r²SCAN gives BaSi2S5 [R-3c] a magnetic moment per formula unit of 0.00 μB.
r2SCAN+U gives CoGa2F9 [C2/m] a magnetic moment per formula unit of 0.00 μB.
r2SCAN+rVV10 gives yttrium tin bismuth nitride (Y4SnBiN) [Cmcm] a magnetic moment per formula unit of 1.56 μB.
r2SCAN+rVV10 predicts that rutile ruthenium oxide (remark: in its own antiferromagnetic order) has a magnetic moment per formula unit of 0.00 μB.
SCAN predicts that La3Ga2P [Cmmm] (remark: the magnetic order is undecided) has a magnetic moment per formula unit of 0.45 μB.
HSE gives MnNi2Co3 [C2/m] (remark: another spin order may be lower) a magnetic moment per formula unit of 10.78 μB.
r2SCAN+U gives NiPoF6 [R-3] a magnetic moment per formula unit of 0.00 μB.
optB86b-vdW gives Ge2TeI2 [R-3m] a magnetic moment per formula unit of 0.00 μB.
r2SCAN+rVV10 predicts that rubidium copper niobium telluride (Rb2CuNbTe4) [Fddd] has a magnetic moment per formula unit of 0.00 μB.
r2SCAN+rVV10 predicts that silver(I) nitrate [C2/c] has a magnetic moment per formula unit of 0.00 μB.
HSE predicts that Co4Cu intermetallic [R-3m] (remark: another spin order may be lower) has a magnetic moment per formula unit of 7.39 μB.
r2SCAN+U gives RbFeBP2O8(OH) [P21/c] a magnetic moment per formula unit of 0.00 μB.
r²SCAN gives niobium carbide (NbC8) [P6/mmm] a magnetic moment per formula unit of 1.86 μB.
r²SCAN gives Ni5Ga6 intermetallic [P4/mmm] a magnetic moment per formula unit of 0.00 μB.
r²SCAN gives molybdenum iron gallium carbide (Mo3Fe3Ga2C2) [P-4m2] (remark: another spin order may be lower) a magnetic moment per formula unit of 6.28 μB.
HSE gives Sc5Al3Ir4Co2Ni2 [Pm] (remark: another spin order may be lower) a magnetic moment per formula unit of 2.01 μB.
HISS predicts that CrCoPd2 intermetallic [P4/mmm] (remark: doubtful: it relaxed to a cell whose proportions differ from the given one's by over 8%; another spin order may be lower) has a magnetic moment per formula unit of 6.51 μB.
GGA-PBEsol predicts that RuCu4Au4 intermetallic [I4/mmm] (remark: another spin order may be lower) has a magnetic moment per formula unit of 0.67 μB.
r2SCAN+D4 gives GaSi4Te [R3m] a magnetic moment per formula unit of 0.00 μB.
LDA gives MnPb intermetallic [P213] (remark: not the ground state) a magnetic moment per formula unit of 3.76 μB.
r²SCAN predicts that Ta2O3Cl4 [C2/m] has a magnetic moment per formula unit of 0.00 μB.
r2SCAN+U gives copper chromium oxide (Cu6CrO8) [Pm-3] a magnetic moment per formula unit of 0.00 μB.
r²SCAN predicts that Tl3MoF6 [I4/m] (remark: the magnetic order is undecided) has a magnetic moment per formula unit of 3.0 μB.
r²SCAN predicts that sodium nickel sulfide (Na2Ni3S4) [P1] has a magnetic moment per formula unit of 0.00 μB.